Calculated properties

Task: estimate the r²SCAN with HSE06 band edges result for S substituting for F (S$_\text{F}$) in Na$_{4}$AgF$_{5}$ (#71) (defect at 2d (0.5, 0, 0.5), synthesis conditions under which it forms most readily) (remark: further charges may be stable).
Answer: formation energy in the 0 charge state with the Fermi level at the valence band maximum 3.89 eV and formation energy in the -1 charge state with the Fermi level at the valence band maximum 5.85 eV

Task: estimate the r²SCAN shifted to the HSE06 gap result for CuScSnS$_{3}$ (#62).
Answer: zero-frequency electronic refractive index 2.84, ε$_{∞}$ 8.08, index of refraction n for 589 nm light 3.17, static electronic birefringence 0.120, birefringence at 589 nm 0.162 and lowest photon energy with direct absorption coefficient α$_{dir}$ ≥ 1 μm⁻¹ 2.51 eV